First-principles data

| Compound | Symmetry | Theory | Result |
|---|---|---|---|
| AgCNTe | Pnnm | PBEsol | cell volume V 401.6 Å³; number of formula units Z 4 |
| ordered Al$_{0.25}$Ga$_{0.75}$P | P$\bar{4}$3m | PBEsol | cell volume V (8 atoms) 161.5 Å³ |
| GaLa$_{4}$Te$_{3}$ | P2/c | r2SCAN | cell volume V 543.4 Å³; number of formula units Z 2; volume per atom 33.96 Å³ |
| GeHfSiTa$_{2}$ | Pmc2$_{1}$ | PBEsol | cell volume V 164.1 Å³; number of formula units Z 2; volume per atom 16.41 Å³ |
| GaInSe$_{2}$ | R3m | PET-OMAD-S+D3(BJ) (machine-learned potential) | cell volume V (hexagonal axes) 299.5 Å³; number of formula units Z 3 |
| C$_{8}$La$_{3}$Y | Immm | MACE-MPA-0 (machine-learned potential) | cell volume V (24 atoms) 394.7 Å³ |
| SrMnVO5 | Pbam | r2SCAN | cell volume V 392.0 Å³; number of atoms in the cell 32 |
| AlCuMgNi | F$\bar{4}$3m | HSE06 | cell volume V (Z = 4) 213.9 Å³ |